Crystal & Symmetry & System & Theory & Result \\
\hline
Bi3 Sb1 Sc4 & P2/c & lead incorporated on the scandium sublattice (PbSc) (next to 5 Bi and 1 Sb), doped with 4.17% lead & PBEsol & mean density of states in a window of roughly ±0.4 eV centred on E$_{F}$ 0.236 states/eV per atom \\
Ag1 Te1 Tl1 & Pnma & iodine incorporated on the tellurium sublattice (ITe), under the most favorable growth conditions for the defect & r2SCAN+rVV10 with HSE06 band edges & midgap formation energy 0.72 eV \\